DFT results

| Compound | Symmetry | Method | Result |
|---|---|---|---|
| La2CuGa3Al4 | #115 | r²SCAN | ħω_p (intraband, unscreened) 2.88 eV; minimum Drude plasma frequency over polarization directions 2.01 eV; lowest plasmon excitation energy 13.68 eV; plasmonic quality factor −ε1/ε2 at 633 nm 0.07; solar absorptivity of the opaque material 39 %; light transmittance τv of a 10 nm layer 18 % |
| Zr3SnC2 MAX phase | - | r²SCAN | ħω_p (intraband, unscreened) 4.35 eV; minimum Drude plasma frequency over polarization directions 3.73 eV; lowest plasmon excitation energy 16.57 eV; solar absorptivity of the opaque material 47 %; light transmittance τv of a 10 nm layer 27 %; spectral width of the indefinite-permittivity range 0.00 eV |
| FeCoNiIr | Pmmm | r²SCAN | ħω_p (intraband, unscreened) 6.23 eV; minimum Drude plasma frequency over polarization directions 6.10 eV; lowest plasmon excitation energy 21.51 eV; plasmonic quality factor −ε1/ε2 at 633 nm 0.26; solar absorptivity of the opaque material 32 %; light transmittance τv of a 10 nm layer 15 % |
| Er2Ru3Si5 | #72 | r²SCAN | ħω_p (intraband, unscreened) 1.67 eV; minimum Drude plasma frequency over polarization directions 1.06 eV; lowest plasmon excitation energy 19.45 eV; solar absorptivity of the opaque material 53 %; light transmittance τv of a 10 nm layer 28 %; spectral width of the indefinite-permittivity range 0.00 eV |
| SrCu2AlSi | #44 | r²SCAN | ħω_p (intraband, unscreened) 5.04 eV; minimum Drude plasma frequency over polarization directions 4.37 eV; lowest plasmon excitation energy 13.99 eV; solar absorptivity of the opaque material 45 %; light transmittance τv of a 10 nm layer 28 %; spectral width of the indefinite-permittivity range 0.00 eV |
| Sc2MgZr4 | #65 | r²SCAN | ħω_p (intraband, unscreened) 2.84 eV; minimum Drude plasma frequency over polarization directions 1.93 eV; lowest plasmon excitation energy 14.34 eV; plasmonic quality factor −ε1/ε2 at 633 nm 0.15; solar absorptivity of the opaque material 39 %; light transmittance τv of a 10 nm layer 24 % |
| Sc2W2Si2C | #12 | r²SCAN | ħω_p (intraband, unscreened) 2.74 eV; minimum Drude plasma frequency over polarization directions 2.42 eV; lowest plasmon excitation energy 19.63 eV; solar absorptivity of the opaque material 48 %; light transmittance τv of a 10 nm layer 23 %; spectral width of the indefinite-permittivity range 0.00 eV |
| Mg3Zn3Ga | #12 | r²SCAN | ħω_p (intraband, unscreened) 6.04 eV; minimum Drude plasma frequency over polarization directions 4.69 eV; lowest plasmon excitation energy 12.22 eV; plasmonic quality factor −ε1/ε2 at 633 nm 0.68; solar absorptivity of the opaque material 22 %; light transmittance τv of a 10 nm layer 11 % |
| ordered Mg0.5Zn0.5Sn | #123 | r²SCAN | ħω_p (intraband, unscreened) 9.87 eV; minimum Drude plasma frequency over polarization directions 8.81 eV; lowest plasmon excitation energy 13.03 eV; plasmonic quality factor −ε1/ε2 at 633 nm 1.7; solar absorptivity of the opaque material 14 %; light transmittance τv of a 10 nm layer 16 % |
| PrMg3 | Fm-3m | r²SCAN | ħω_p (intraband, unscreened) 4.31 eV; lowest plasmon excitation energy 11.07 eV; interband absorption onset energy 0.45 eV; plasmonic quality factor −ε1/ε2 at 633 nm 0.05; solar absorptivity of the opaque material 44 %; light transmittance τv of a 10 nm layer 21 % |
| Nb3Mo3Al2 | #155 | r²SCAN | ħω_p (intraband, unscreened) 2.94 eV; lowest plasmon excitation energy 20.28 eV; solar absorptivity of the opaque material 38 %; light transmittance τv of a 10 nm layer 17 %; spectral width of the indefinite-permittivity range 0.00 eV; average imaginary part of the interband relative permittivity (800–2500 nm) 57 |
| LaZn2Sb2 | P-3m1 | r2SCAN+rVV10 | ħω_p (intraband, unscreened) 3.72 eV; minimum Drude plasma frequency over polarization directions 1.24 eV; lowest plasmon excitation energy 13.86 eV; solar absorptivity of the opaque material 53 %; light transmittance τv of a 10 nm layer 27 %; spectral width of the indefinite-permittivity range 0.35 eV |
| Sc4Pd2AuIn | #166 | r²SCAN | ħω_p (intraband, unscreened) 4.43 eV; minimum Drude plasma frequency over polarization directions 4.03 eV; lowest plasmon excitation energy 12.07 eV; plasmonic quality factor −ε1/ε2 at 633 nm 0.05; solar absorptivity of the opaque material 43 %; light transmittance τv of a 10 nm layer 46 % |
| RuPt3 | #123 | r²SCAN | ħω_p (intraband, unscreened) 7.00 eV; minimum Drude plasma frequency over polarization directions 5.99 eV; plasmonic quality factor −ε1/ε2 at 633 nm 0.99; solar absorptivity of the opaque material 20 %; light transmittance τv of a 10 nm layer 13 %; spectral width of the indefinite-permittivity range 0.00 eV |
| La2AgAuSi2 | P-6m2 | r²SCAN | ħω_p (intraband, unscreened) 1.92 eV; minimum Drude plasma frequency over polarization directions 0.92 eV; lowest plasmon excitation energy 13.10 eV; solar absorptivity of the opaque material 51 %; light transmittance τv of a 10 nm layer 36 %; spectral width of the indefinite-permittivity range 0.00 eV |
| Te2Se | #164 | r2SCAN+rVV10 | ħω_p (intraband, unscreened) 4.30 eV; lowest plasmon excitation energy 5.87 eV; plasmonic quality factor −ε1/ε2 at 633 nm 5.4; solar absorptivity of the opaque material 6 %; light transmittance τv of a 10 nm layer 20 %; spectral width of the indefinite-permittivity range 0.28 eV |
| Y5Rh2Ge | #140 | r²SCAN | ħω_p (intraband, unscreened) 2.41 eV; minimum Drude plasma frequency over polarization directions 2.34 eV; lowest plasmon excitation energy 13.10 eV; plasmonic quality factor −ε1/ε2 at 633 nm 0.02; solar absorptivity of the opaque material 45 %; light transmittance τv of a 10 nm layer 28 % |
| Pd6Sn2Sb | #189 | r²SCAN | ħω_p (intraband, unscreened) 4.48 eV; minimum Drude plasma frequency over polarization directions 4.41 eV; lowest plasmon excitation energy 17.58 eV; plasmonic quality factor −ε1/ε2 at 633 nm 0.25; solar absorptivity of the opaque material 39 %; light transmittance τv of a 10 nm layer 25 % |
| La6Cu5Ga | #65 | r²SCAN | ħω_p (intraband, unscreened) 3.62 eV; minimum Drude plasma frequency over polarization directions 3.50 eV; lowest plasmon excitation energy 11.38 eV; plasmonic quality factor −ε1/ε2 at 633 nm 0.18; solar absorptivity of the opaque material 40 %; light transmittance τv of a 10 nm layer 27 % |
| Pd6AgBi2 | #12 | r²SCAN | ħω_p (intraband, unscreened) 4.27 eV; minimum Drude plasma frequency over polarization directions 3.67 eV; plasmonic quality factor −ε1/ε2 at 633 nm 0.26; solar absorptivity of the opaque material 38 %; light transmittance τv of a 10 nm layer 26 %; spectral width of the indefinite-permittivity range 0.00 eV |
| SrRh2Ga5 | #71 | r²SCAN | ħω_p (intraband, unscreened) 4.94 eV; minimum Drude plasma frequency over polarization directions 4.40 eV; lowest plasmon excitation energy 13.57 eV; plasmonic quality factor −ε1/ε2 at 633 nm 0.45; solar absorptivity of the opaque material 37 %; light transmittance τv of a 10 nm layer 27 % |
| CaLaY2 | #160 | r²SCAN | ħω_p (intraband, unscreened) 1.83 eV; minimum Drude plasma frequency over polarization directions 1.75 eV; lowest plasmon excitation energy 6.12 eV; plasmonic quality factor −ε1/ε2 at 633 nm 0.28; solar absorptivity of the opaque material 40 %; light transmittance τv of a 10 nm layer 27 % |
| TiRh2Cu | #59 | r²SCAN | ħω_p (intraband, unscreened) 4.23 eV; minimum Drude plasma frequency over polarization directions 4.05 eV; lowest plasmon excitation energy 9.56 eV; solar absorptivity of the opaque material 39 %; light transmittance τv of a 10 nm layer 12 %; spectral width of the indefinite-permittivity range 0.00 eV |
| Y3RhPt2GaSn2 | #38 | r²SCAN | ħω_p (intraband, unscreened) 3.80 eV; minimum Drude plasma frequency over polarization directions 2.91 eV; lowest plasmon excitation energy 15.04 eV; solar absorptivity of the opaque material 51 %; light transmittance τv of a 10 nm layer 23 %; spectral width of the indefinite-permittivity range 0.00 eV |
| Sn5SbTe4 | #87 | r2SCAN+rVV10 | ħω_p (intraband, unscreened) 3.94 eV; minimum Drude plasma frequency over polarization directions 3.65 eV; lowest plasmon excitation energy 14.82 eV; plasmonic quality factor −ε1/ε2 at 633 nm 0.76; solar absorptivity of the opaque material 30 %; light transmittance τv of a 10 nm layer 13 % |
| LaZn2AsN | #63 | r²SCAN | ħω_p (intraband, unscreened) 5.02 eV; minimum Drude plasma frequency over polarization directions 1.41 eV; lowest plasmon excitation energy 13.64 eV; solar absorptivity of the opaque material 50 %; spectral width of the indefinite-permittivity range 1.54 eV |
| MgNi10P3 | #225 | r²SCAN | ħω_p (intraband, unscreened) 2.31 eV; lowest plasmon excitation energy 20.17 eV; plasmonic quality factor −ε1/ε2 at 633 nm 0.35; solar absorptivity of the opaque material 42 %; light transmittance τv of a 10 nm layer 31 %; average imaginary part of the interband relative permittivity (800–2500 nm) 43 |
| LaRhPdAu | #47 | r²SCAN | ħω_p (intraband, unscreened) 4.40 eV; minimum Drude plasma frequency over polarization directions 4.22 eV; lowest plasmon excitation energy 12.25 eV; solar absorptivity of the opaque material 51 %; light transmittance τv of a 10 nm layer 20 %; spectral width of the indefinite-permittivity range 0.00 eV |
| CaPt2AuO6 | #65 | r²SCAN | ħω_p (intraband, unscreened) 2.39 eV; minimum Drude plasma frequency over polarization directions 1.20 eV; lowest plasmon excitation energy 1.09 eV; width of the transparent region above the plasmon frequency 0.38 eV; solar absorptivity of the opaque material 72 %; light transmittance τv of a 10 nm layer 65 % |
| Ti2VCu | #123 | r²SCAN | ħω_p (intraband, unscreened) 2.54 eV; minimum Drude plasma frequency over polarization directions 2.41 eV; lowest plasmon excitation energy 15.37 eV; solar absorptivity of the opaque material 45 %; light transmittance τv of a 10 nm layer 23 %; spectral width of the indefinite-permittivity range 0.00 eV |
| YGa2 | #141 | r²SCAN | ħω_p (intraband, unscreened) 4.72 eV; minimum Drude plasma frequency over polarization directions 4.60 eV; lowest plasmon excitation energy 14.11 eV; solar absorptivity of the opaque material 50 %; light transmittance τv of a 10 nm layer 32 %; spectral width of the indefinite-permittivity range 0.00 eV |
| LaBiSe | #139 | r2SCAN+rVV10 | ħω_p (intraband, unscreened) 4.87 eV; minimum Drude plasma frequency over polarization directions 0.42 eV; lowest plasmon excitation energy 13.70 eV; solar absorptivity of the opaque material 47 %; light transmittance τv of a 10 nm layer 53 %; spectral width of the indefinite-permittivity range 1.48 eV |